Computed values

compound, symmetry, functional, remark, net magnetic moment μ [μB/atom]
BaIn₂GeN₄, "I-42m, tetragonal", r2SCAN+rVV10, -, 0.00
BiRuF₇, "Pnnm, orthorhombic", r2SCAN+rVV10, -, 0.00
L12-ordered NiPd₃, -, r2SCAN meta-GGA, -, 0.51
PtF₆, "Pnma, orthorhombic", r2SCAN+rVV10, -, 0.29
Mg₅B₄, "Immm, orthorhombic", r2SCAN meta-GGA, -, 0.00
Li2BeGeTe4, I-4, r2SCAN+rVV10, -, 0.00
Zr₂VCrAs₂, "Immm, orthorhombic", r2SCAN meta-GGA, -, 0.16
CsMnFeO₆, "P-31m, trigonal", r2SCAN meta-GGA, not the ground state; doubtful, 0.44
Hf₂Mn₂Si₂C, "C2/m, monoclinic", r2SCAN meta-GGA, -, 0.00
Tl₂Cu₂UTe₄, "C2/m, monoclinic", r2SCAN+rVV10, -, 0.00
Y₂Co₅P₂, "P4/mmm, tetragonal", DFT (PBEsol), -, 0.06
Cr₃B₇O₁₃I, "F-43c, cubic", r2SCAN+U, -, 0.00